Calculated properties

With DFT-r2SCAN, we obtain for AuZnAl in Fddd a field gradient Vzz (Zn) of 1.25 ×10²¹ V/m², a field gradient's asymmetry (Zn) of 0.54, a quadrupole coupling size (Zn) of 3.68 MHz, a highest NQR line (Zn) of 1.05 MHz, a field gradient Vzz (Al) of 0.34 ×10²¹ V/m² and a field gradient's asymmetry (Al) of 0.83.
Calculations on SnS in P-1 with r2SCAN + spin-orbit coupling (remark: The undoped crystal's own electrons and holes change the coefficient by 10 μV/K or more up to 10¹⁸ per cm³ at 900 K, and the second set's often at heavier doping and lower temperature too. Those values hang on the gap, and on giving electrons and holes the same relaxation time. r2SCAN usually makes a gap too narrow. HSE06 gives these bands a gap of 0.99 eV) yield a undoped Seebeck coefficient with scattering by density of states (600 K) of -444 μV/K and a undoped Seebeck coefficient with scattering by density of states (900 K) of -360 μV/K.